Calculated properties

When F on Se's site in BaSe2 (C2/c) (in the growth that favours it most) is calculated with r2SCAN+rVV10 with HSE06 band edges, the energy of formation for net charge +1 with the electron chemical potential at the VBM is 1.03 eV, the energy of formation for net charge 0 with the electron chemical potential at the VBM is 1.39 eV and the energy of formation for net charge -1 with the electron chemical potential at the VBM is 1.96 eV. We ran r2SCAN on YScCr2B8 (Pmc21) and found that its mean Bader charge on yttrium atoms is 1.74 e, its mean Bader charge on scandium atoms is 1.70 e, its mean Bader charge on chromium atoms is 0.89 e and its mean Bader charge on boron atoms is -0.65 e. When CuSO$_4$ (No. 15) is calculated with PBEsol, the largest atomic spin magnetic moment is 0.618 Bohr magnetons and the median optical transition energy is 7.681 eV. In the lab, CuSO4 (CuSO4 type, Pnma) shows an ordered moment of 0.8 μB (for Cu, neutron diffraction). We ran PET-OMat-S (machine-learned potential) on Co$_6$AgAl$_2$ (No. 69) and found that its formation energy is -0.1 eV per atom.